| formula | space group | system | functional | valence band maximum below the vacuum level [eV] |
|---|---|---|---|---|
| Ga3NP2 | Imm2 | (010) surface, 10.9 Å film | PBEsol+D3(BJ) | 5.17 |
| Mg3 Nb6 O11(0001) surface | #164 | Mg-terminated, with 3 O beneath, from the bulk band edges | hybrid DFT (HSE06) | 4.14 |